First-principles data

## GaIn₃P₄ (space group Amm2), Se substitutional on P (Se_P) (next to 2 Ga and 2 In), 1-in-16 doping, with +2.25% equibiaxial strain parallel to (001)
PET-OMat-S (machine-learned potential) results
substitution energy E_sub: -0.38 eV

## Mg (space group Fm-3m), Au substituting for Mg, 1 in 27
DFT-r2SCAN results
substitution energy E_sub: -1.10 eV